Calculated properties

Fe2MnSn3 (Cmmm, #65) by r2SCAN -> thermal pressure coefficient along the a axis at room temperature 3.9 MPa/K, compressive thermal stress along b per unit temperature rise in a fixed cell at room temperature 3.8 MPa/K, compressive thermal stress along c per unit temperature rise in a fixed cell at room temperature 3.5 MPa/K
B2BaHfO6 (R-3c, #167) by r2SCAN -> thermal pressure coefficient along the a axis at room temperature 1.8 MPa/K, compressive thermal stress along b per unit temperature rise in a fixed cell at room temperature 1.8 MPa/K, compressive thermal stress along c per unit temperature rise in a fixed cell at room temperature 1.1 MPa/K
Al2MgSe4 (R-3m, #166) by r²SCAN+rVV10 -> thermal pressure coefficient along the a axis at room temperature 1.2 MPa/K, compressive thermal stress along b per unit temperature rise in a fixed cell at room temperature 1.2 MPa/K, compressive thermal stress along c per unit temperature rise in a fixed cell at room temperature 0.61 MPa/K
BPd2 (Pnnm, #58) by r2SCAN -> thermal pressure coefficient along the a axis at room temperature 5.4 MPa/K, compressive thermal stress along b per unit temperature rise in a fixed cell at room temperature 5.3 MPa/K, compressive thermal stress along c per unit temperature rise in a fixed cell at room temperature 4.5 MPa/K
B2V3 (P4/mbm, #127) by r2SCAN -> thermal pressure coefficient along the a axis at room temperature 4.4 MPa/K, compressive thermal stress along b per unit temperature rise in a fixed cell at room temperature 4.4 MPa/K, compressive thermal stress along c per unit temperature rise in a fixed cell at room temperature 3.8 MPa/K
MgMoN2 (P63/mmc, #194) by r2SCAN -> thermal pressure coefficient along the a axis at room temperature 4.3 MPa/K, compressive thermal stress along b per unit temperature rise in a fixed cell at room temperature 4.3 MPa/K, compressive thermal stress along c per unit temperature rise in a fixed cell at room temperature 4.2 MPa/K
Ga2GeSe (I-42d, #122) by r2SCAN -> thermal pressure coefficient along the a axis at room temperature 1.6 MPa/K, compressive thermal stress along b per unit temperature rise in a fixed cell at room temperature 1.6 MPa/K, compressive thermal stress along c per unit temperature rise in a fixed cell at room temperature 1.6 MPa/K
chalcopyrite magnesium germanium arsenide by r2SCAN -> thermal pressure coefficient along the a axis at room temperature 1.1 MPa/K, compressive thermal stress along b per unit temperature rise in a fixed cell at room temperature 1.1 MPa/K, compressive thermal stress along c per unit temperature rise in a fixed cell at room temperature 0.83 MPa/K